At the r2SCAN+rVV10 level, amorphous Hf₀.₅₄Ta₀.₄₆O₂.₂₃ (remark: a learned potential made the glass) shows a harmonic heat capacity at 500 K of 0.331 J/g·K and a harmonic heat capacity at 600 K of 0.343 J/g·K. According to DFT (r2SCAN), amorphous Co₀.₄₉Fe₀.₂₅B₀.₂₆ (remark: a learned potential made the glass) has a harmonic heat capacity at 500 K of 0.512 J/g·K and a harmonic heat capacity at 600 K of 0.522 J/g·K. According to r2SCAN+rVV10, amorphous Ta54Y29Zr17 oxide (remark: a learned potential made the glass) has a harmonic heat capacity at 100 K of 0.143 J/g·K, a harmonic heat capacity at 150 K of 0.214 J/g·K, a harmonic heat capacity at 200 K of 0.268 J/g·K, a harmonic heat capacity at 250 K of 0.309 J/g·K, a harmonic heat capacity at 300 K of 0.339 J/g·K and a harmonic heat capacity at 400 K of 0.378 J/g·K. At the r2SCAN+rVV10 level, amorphous In₀.₃₅Zn₀.₂₅Ge₀.₂₁Sn₀.₁₉O₁.₅₇₅ (remark: a learned potential made the glass) shows a harmonic heat capacity at 100 K of 0.185 J/g·K, a harmonic heat capacity at 150 K of 0.267 J/g·K, a harmonic heat capacity at 200 K of 0.329 J/g·K, a harmonic heat capacity at 250 K of 0.376 J/g·K, a harmonic heat capacity at 300 K of 0.411 J/g·K and a harmonic heat capacity at 400 K of 0.456 J/g·K. At the r2SCAN+rVV10 level, amorphous Sb₀.₂₈Te₀.₂Se₀.₅₂ (remark: a learned potential made the glass) shows a harmonic heat capacity at 500 K of 0.245 J/g·K and a harmonic heat capacity at 600 K of 0.246 J/g·K. According to r2SCAN+rVV10, amorphous H38Si34N28 at 1.779 g/cm³ (remark: a learned potential made the glass) has a harmonic heat capacity at 500 K of 1.23 J/g·K and a harmonic heat capacity at 600 K of 1.33 J/g·K. According to r2SCAN+rVV10, amorphous Sn₀.₁₁Ge₀.₁₂Te₀.₃₉Se₀.₃₈ (remark: a learned potential made the glass) has a harmonic heat capacity at 100 K of 0.188 J/g·K, a harmonic heat capacity at 150 K of 0.215 J/g·K, a harmonic heat capacity at 200 K of 0.227 J/g·K, a harmonic heat capacity at 250 K of 0.233 J/g·K, a harmonic heat capacity at 300 K of 0.237 J/g·K and a harmonic heat capacity at 400 K of 0.240 J/g·K. At the r2SCAN+rVV10 level, amorphous Al₀.₇₆Si₀.₁₂Zr₀.₁₂O₁.₆₂ (remark: a learned potential made the glass) shows a harmonic heat capacity at 100 K of 0.212 J/g·K, a harmonic heat capacity at 150 K of 0.366 J/g·K, a harmonic heat capacity at 200 K of 0.501 J/g·K, a harmonic heat capacity at 250 K of 0.612 J/g·K, a harmonic heat capacity at 300 K of 0.699 J/g·K and a harmonic heat capacity at 400 K of 0.821 J/g·K.